Computed values

Crystal; Space group; System; Functional; Result
Ag5Hg4P8Cl5; C2/m; -; r²SCAN; mean atomic volume 22.2 A^3/atom
Ta2W2O11; R-3m; -; r2SCAN+rVV10; conduction-band effective mass 0.86 m0
CaAl2ZrO6; P4/mmm; -; GGA-PBEsol; "crystal density 4.773 g/cm^3; mean NN distance 1.971 angstrom; a-axis length 3.647 angstrom; unit cell dimension c 7.358 angstrom; average distance from the Ca site to its 12 nearest neighbors 2.692 angstrom"
Sc4NiIr2; R-3m; -; r²SCAN; "ε_2 at 0.5 eV excluding the intraband (Drude) term 30; ε_2 at 0.75 eV excluding the intraband (Drude) term 25; ε_2 at 1 eV excluding the intraband (Drude) term 28; ε_2 at 1.25 eV excluding the intraband (Drude) term 22; ε_2 at 1.5 eV excluding the intraband (Drude) term 26; ε_2 at 2 eV excluding the intraband (Drude) term 15"
Ca2NiSi2; C2/m; -; r²SCAN; "ħω_p 3.57 eV; square root of the mean-square Fermi velocity 4.29 ×10⁵ m/s; electrical resistivity times electron MFP 17.9 ×10⁻¹⁶ Ω m²; minimum plasma frequency 2.34 eV; largest principal plasma frequency 4.64 eV; figure of merit ρλ along the optimal transport axis 11.2 ×10⁻¹⁶ Ω m²"
ordered Hf0.5Zr0.5Ge2; Amm2; -; GGA-PBEsol; mean atomic volume 17.6 A^3/atom
Cu3Co4ZrO12; Im-3; -; r2SCAN+U; formation energy -1.37 eV per atom
Fddd Sc2Te3(001) on R-3m RbLaS2(10-14); -; -; r2SCAN+rVV10; "work per unit area to separate the interface into two free surfaces 0.46 J m⁻²; shortest film–substrate distance 2.50 angstrom; interfacial dipole energy 1.47 eV"
Sc2InGaO6; R3; +1.5% uniaxial strain along [11-20], other dimensions held; GGA-PBEsol; "energy difference ΔE with respect to the unstrained lattice 2.174 meV/atom; uniaxial stress σ (positive in tension) 4.510 GPa"
Lu2MnSe4 spinel; -; at 600 K; r2SCAN+rVV10; "lattice thermal conductivity (k_L) 2.1 W/(m·K); isotopically pure κ_ph 2.2 W/(m·K); κ_lat (grain size 100 nm) 1.4 W/(m·K); phonon thermal diffusivity 1.4 mm²/s; volumetric heat capacity at constant volume 1.57 MJ/(m³ K); heat-capacity-weighted anharmonic phonon linewidth as a percentage of frequency 2.9"
PaHBr2; R3m; -; r2SCAN+rVV10; electronic density of states at the Fermi level N(E_F) 0.046 per eV per atom
K2HfTe2Cl; P-3m1; wavelength: 555, thickness: 200; GGA-PBEsol; "CIELAB a* 6; yellowness (b*) -3; metric chroma (C*) 7; flat-surface solar absorptance 71 %; luminous transmittance in daylight (200 nm film) 11 %; width of the hyperbolic energy window 0.63 eV"